Simulation summary

Rb2Hg5S6 (F222) by r2SCAN -> unit-cell volume 1601 Å³, number of formula units Z 4, volume per atom 30.79 Å³
Cs<sub>2</sub>AgYBr<sub>6</sub> (Fm-3m, No. 225) by r²SCAN+SOC -> cell volume V (40 atoms) 1429 Å³
NiAs-type SnCu (P6<sub>3</sub>/mmc, No. 194) by PET-MAD-S 1.6 (machine-learned potential) -> unit cell volume (Z = 2) 74.74 Å³
Ba<sub>7</sub>(CN<sub>2</sub>)<sub>3</sub>F<sub>8</sub> (C2/m, No. 12) by r2SCAN -> volume of the conventional unit cell 847.7 Å³, number of formula units Z 2, volume per atom 17.66 Å³
HfSi2N4 (P21/m) by PET-OMat-S (machine-learned potential) -> volume of the unit cell 174.5 Å³, number of formula units Z 2, volume per atom 12.46 Å³
CaYCo<sub>2</sub>Ge<sub>2</sub> (C2/m, No. 12) by PET-OMat-S (machine-learned potential) (remark: doubtful: it relaxed to a cell whose proportions differ from the given one's by over 8%) -> volume of the unit cell (Z = 2) 232.0 Å³
TiNb (I4<sub>1</sub>/amd, No. 141) by PBEsol -> unit-cell volume (Z = 8) 271.2 Å³, volume per atom 16.95 Å³
MgMnNi4Au2N2 (I4/mmm) by HSE12s (remark: not the ground state; doubtful) -> unit-cell volume (20 atoms) 247.0 Å³
MgZnS<sub>2</sub> (Pna2<sub>1</sub>, No. 33) by HSE06 -> unit cell volume (16 atoms) 341.3 Å³
rock-salt ScN (Fm-3m) by LAK -> cell volume V (Z = 4) 93.57 Å³
SrMgO<sub>2</sub> (Pnma, No. 62) by MACE-MPA-0 (machine-learned potential) -> unit cell volume (Z = 4) 228.7 Å³
ScYO3 (P3m1) by SevenNet-l3i5 (machine-learned potential) -> unit-cell volume 63.38 Å³, number of atoms in the cell 5